First-principles data

- CaAg5In (I-4m2): r²SCAN real permittivity ε′ at 633 nm -16, ε_2 at 633 nm 8.4